Simulation summary

r2SCAN run on Cs₃Au₂I (No. 71) finished: min. optical phonon freq. at Γ (imag. as negative) = 24.92 cm^-1
HSE06 run on Nb8Cu (I4/mmm) finished: E_form = 0.05 eV atom⁻¹
r2SCAN run on Mg2Sc2MnS6 (C2/m) finished: E_form = -1.80 eV atom⁻¹
HSE06 run on Al₃Ga₂PAs₄ (No. 44), under an applied pressure of 2 GPa finished: min. optical phonon freq. at Γ (imag. as negative) = 70.33 cm^-1
r2SCAN run on Ce₂CdO₂Se₂ (No. 137), T = 300 K finished: frequency below which phonons contribute 50% of κL = 54 cm^-1, frequency below which phonons contribute 90% of κL = 334 cm^-1
r2SCAN run on Ba₂Pt₆InAs (No. 166) finished: unscreened plasma frequency = 2.70 eV, rms band velocity at the Fermi level = 3.41 ×10⁵ m/s, ρλ = 29.5 ×10⁻¹⁶ Ω m², lowest free-carrier plasma energy = 1.43 eV, plasma frequency along the direction where it is highest = 3.14 eV, ρ0λ along the best axis = 22.0 ×10⁻¹⁶ Ω m²
r²SCAN+rVV10 run on Sn4As3Se (Cmmm) finished: bandgap calculated with spin–orbit coupling (SOC) = 0.00 eV
HSE12s run on CaVCrB₆ (No. 44), (001)-plane biaxial strain: +1.6%, cell clamped out of plane finished: calculated band-gap energy = 0.00 eV
LDA run on Sb₆O₈S (No. 148) finished: electron band mass = 0.77 m_e
BEEF-vdW run on Sr₂Au₃Bi (No. 69) finished: DOS within ~0.4 eV of EF = 0.302 states/eV per atom
r2SCAN run on Zn₄GaAl (No. 47) finished: EFG Vzz (Ga) = 2.51 ×10²¹ V/m², asymmetry parameter η of the Ga EFG tensor = 0.76, magnitude of the Ga quadrupole coupling constant = 10.4 MHz, highest NQR transition frequency for Ga = 5.66 MHz, EFG Vzz (Al) = -0.54 ×10²¹ V/m², asymmetry parameter η of the Al EFG tensor = 0.25
r²SCAN+rVV10 run on non-crystalline Nb-Ti-W-Si-O (cation ratio Nb:Ti:W:Si = 44:38:11:7) (remark: a learned potential made the glass) finished: Cahill-Watson-Pohl minimum thermal conductivity at T = 300 K = 0.86 W m⁻¹ K⁻¹, Cahill-Pohl minimum thermal conductivity at high temperature = 0.94 W m⁻¹ K⁻¹, longitudinal sound velocity = 4.64 km/s, shear sound velocity = 2.56 km/s
r²SCAN + SOC run on CaSn₃Te₄ (No. 139) finished: bandgap (r2SCAN, SOC included) = 0.00 eV
PBEsol run on HfTe₄ (No. 124) finished: E_form = -0.52 eV atom⁻¹
r²SCAN+rVV10 run on FeNbTe₃ (No. 11), T = 300 K finished: median MFP of heat-carrying phonons = 38 nm, median vg of heat-carrying phonons = 1.6 km/s, median τph (heat carriers) = 21 ps
HSE06 run on ScNb₃(PO₄)₆ (No. 146) finished: calculated band-gap energy = 4.58 eV
PBEsol run on Sr₂SnBi₂ (No. 71) finished: shear modulus G = 21 GPa, modulus of elasticity in tension = 53 GPa
PBEsol run on ScSbV₂O₈ (No. 3) (remark: doubtful) finished: electron band mass = 2.47 m_e
r2SCAN run on ReAgF6 (R-3) finished: volume per atom = 15.4 Å³/atom
r²SCAN+U run on NiSc₂SnO₆ (No. 146) finished: shear modulus G = 78.1 GPa, modulus of elasticity in tension = 205 GPa, Poisson ratio = 0.31, density = 5.27 g/cm³, bulk modulus = 182 GPa, universal anisotropic index = 0.06
r2SCAN run on V₂Ru₃Ge (No. 65) finished: worst-axis resistivity scaling figure of merit ρ0 × λ = 32.4 ×10⁻¹⁶ Ω m², transport spin polarization Pt = 63 %
r²SCAN+rVV10 with HSE06 band edges run on BaB₂Se₄ (No. 66), substitutional N impurity at the Se site, Wyckoff 8l, x/a = 0.25, y/b = 0.89, z/c = 0 finished: zero-phonon energy for electron capture at a centre of charge 0 = 1.58 eV, lattice relaxation energy for electron capture by the 0 charge state = 0.38 eV, average vibrational quantum for electron capture by a centre of charge 0 = 43 meV, classical barrier for nonradiative electron capture in the 0 charge state = 0.94 eV, peak photon energy emitted if electron capture by the 0 charge state is radiative = 1.20 eV, emission linewidth at 300 K for electron capture by the 0 charge state = 0.37 eV
r2SCAN run on silver disilicate (No. 4) finished: E(VB) − E(VB−1) = 0.00 eV
r²SCAN + SOC run on CoCuSb₂ (No. 164) finished: Co orbital magnetic moment (spin quantization axis along c) = 0.010 μB